Simulation summary

According to r2SCAN+rVV10 with HSE06 band edges, a native cadmium interstitial in ordered Cd₀.₈Zn₀.₂Te (R3m, no. 160) has a double donor level (2+/+) above Ev of 1.10 eV, a double donor level (2+/+) below Ec of 0.47 eV, a donor level (+/0) above Ev of 1.17 eV and a donor level (+/0) below Ec of 0.40 eV.

At the r2SCAN shifted to the HSE06 gap level, CuMgP₄O₁₂ (C2/c, no. 15) shows an energy at which direct absorption first reaches 1 per micrometre of 4.22 eV, a theoretical E_onset − Eg of 0.02 eV, an energy at which direct absorption first reaches 10 per micrometre of 4.30 eV, a direct contribution to the absorption coefficient at 589 nm of 0.00 per μm and an ideal PCE at 0.5 μm absorber thickness (direct transitions only) of 0.0 %.